First-principles data

r2SCAN meta-GGA run on OsPt7BeSi3 (R3m), (11-20) surface finished: surface energy per unit area = 1.97 J m-2
DFT (PBEsol) run on Y5SeS4 (I4/m) finished: ρ_ph(300 K) along the most conductive axis = 22.79 μΩ cm, electrical resistivity anisotropy ratio (max/min) = 1.17, resistivity due to phonon scattering at 77 K, calculated with Ziman's formula = 4.42 μΩ cm, phonon-limited (1/ρ)(dρ/dT) at T = 300 K = 0.357 % per K, electron mean free time in the Drude model at 300 K = 5.6 fs, PBEsol plasma energy = 5.86 eV
r2SCAN + spin-orbit coupling run on LaAuSb (P63/mmc), holes (remark: The undoped crystal's own electrons and holes change the coefficient by 10 μV/K or more up to 10²⁰ per cm³ at 300 K, up to 10²⁰ at 600 K and up to 10²⁰ at 900 K, and the second set's often at heavier doping and lower temperature too. Those values, of which some even have their sign reversed, hang on the overlap, and on giving electrons and holes the same relaxation time. r2SCAN can close a real gap) finished: absolute Seebeck coefficient S(T = 300 K) at doping level N = 1e+21 cm⁻³ = 15 μV K⁻¹
r2SCAN meta-GGA run on LuHf2ON3 (Cmcm) finished: bulk modulus B_0 = 221 GPa
HSE06 hybrid DFT run on Y2GeNbN5 (Cmc21) finished: calculated direct band gap = 1.37 eV, calculated band gap including spin-orbit coupling = 1.09 eV
r2SCAN meta-GGA run on UAu2Si2 (P4/nmm) finished: plasma frequency = 3.35 eV, root-mean-square Fermi velocity = 4.24 ×10⁵ m/s, bulk resistivity × electron mean free path = 21.0 ×10⁻¹⁶ Ω m², lowest Drude plasma frequency = 2.89 eV, product of resistivity and electron mean free path along the most favourable axis = 18.6 ×10⁻¹⁶ Ω m²
r2SCAN+D3 run on hexagonal perovskite Ba5Ta4O15 finished: formation energy per atom = -3.35 eV atom⁻¹
PET-OMat-S (machine-learned potential) run on Ga4AlBN6 (P3m1) (remark: without LO-TO splitting) finished: highest-frequency Γ mode without LO–TO splitting = 1107 1/cm